Computed values

* ordered inverse spinel dizinc titanate: DFT-r2SCAN Fröhlich α_e 3.07, binding energy of the large electron polaron 236.9 meV, large-polaron mass m_pol (electrons) 3.662 mₑ, Fröhlich coupling constant for holes 3.52, large hole polaron binding energy 272.8 meV, m_pol* (large hole polaron) 6.529 mₑ